DFT results

According to r2SCAN, epsilon-indium sulphide has a hole effective mass in the Fröhlich model of 0.87 m0 and a Frohlich mass (electron) of 0.10 m0.

According to r2SCAN, Hf3ZrO8 in I-42m has a hole effective mass in the Fröhlich model of 1.7 m0 and a Frohlich mass (electron) of 1.0 m0.